## La3OsO8 in P-1
DFT (r2SCAN) results
total spin moment: 0.00 μB per formula unit

## Pt3Fe4 in I4/mmm, #139
DFT (r2SCAN) results
remark: another spin order may be lower
total spin moment: 13.26 μB per formula unit

## NiMnP in P-62m, #189
DFT-LDA results
remark: other calculations of this phase find no net moment
total spin moment: 2.21 μB per formula unit

## covellite CuS in P63/mmc
DFT (r2SCAN) results
total spin moment: 0.00 μB per formula unit

## InZnAu4Ca in I-4m2, #119
DFT (r2SCAN) results
total spin moment: 0.00 μB per formula unit

## CeN in Fm-3m
r2SCAN+rVV10 results
total spin moment: 0.7 μB per formula unit

## Si2O3I2 in Cm, #8
DFT (PBE) results
total spin moment: 0.00 μB per formula unit

## copper monofluoride in F-43m, #216
B3LYP results
total spin moment: 0.00 μB per formula unit

## L10 PtNi in P4/mmm, #123
DFT-LDA results
total spin moment: 0.00 μB per formula unit

## Co2B2O3Se3 in P-1, #2
r2SCAN+rVV10 results
total spin moment: 0.00 μB per formula unit

## Ni12Tb2Ge7 in P-6, #174
DFT (r2SCAN) results
remark: 4f moments left out
total spin moment: 0.00 μB per formula unit

## NdTeF in Cmme, #67
DFT (r2SCAN) results
total spin moment: 0.00 μB per formula unit

## TiY2BaO6 in Cmcm, #63
DFT (r2SCAN) results
total spin moment: 0.00 μB per formula unit

## Ga2SbAs3 in Cmc2_1, #36
r2SCAN+rVV10 results
total spin moment: 0.00 μB per formula unit

## Co2MgCaSi2 in P-3m1, #164
mBEEF results
remark: another spin order may be lower
total spin moment: 1.11 μB per formula unit

## β-diindium trisulfide
DFT (r2SCAN) results
total spin moment: 0.00 μB per formula unit

## Cd3Cs2Te4 in Ibam, #72
DFT (r2SCAN) results
total spin moment: 0.00 μB per formula unit

## Mn2LiIO6 in R3, #146
WC results
remark: another spin order may be lower
total spin moment: 2.0 μB per formula unit

## SnAuPa in P6_3/mmc, #194
DFT (PBEsol) results
remark: the magnetic order is undecided
total spin moment: 0.00 μB per formula unit

## In7AuSr2 in P4mm, #99
DFT (r2SCAN) results
total spin moment: 0.00 μB per formula unit

## Mn3Fe3BAs2 in P-62m
DFT (r2SCAN) results
total spin moment: 15.02 μB per formula unit

## TaTiO4 in P-42_1m, #113
hybrid DFT (HSE06) results
total spin moment: 0.00 μB per formula unit

## SrC6H in R3m
r2SCAN+rVV10 results
total spin moment: 0.00 μB per formula unit

## KMnCl4 in C2/c
r2SCAN+U+rVV10 results
total spin moment: 0.00 μB per formula unit

## farringtonite-type cobaltous phosphate
r2SCAN+U results
total spin moment: 0.00 μB per formula unit

## TiScNa2S4 in P2/m, #10
DFT (PBEsol) results
remark: other calculations of this phase find no net moment
total spin moment: 0.73 μB per formula unit

## Ga3LaO6 in I4_1/acd, #142
DFT (r2SCAN) results
total spin moment: 0.00 μB per formula unit

## Fe2SrO4 in P-1, #2
r2SCAN+U results
total spin moment: 0.00 μB per formula unit

## Co3Ni5 in Pmm2
optB88-vdW results
total spin moment: 7.84 μB per formula unit

## MnAl4CuSe8 in R3m, #160
DFT (PBEsol) results
remark: another spin order may be lower
total spin moment: 3.90 μB per formula unit

## Tl2BF5 in I-42m, #121
DFT (r2SCAN) results
total spin moment: 0.00 μB per formula unit

## FePt2Ni in I-4m2
r2SCAN+rVV10 results
remark: another spin order may be lower
total spin moment: 4.77 μB per formula unit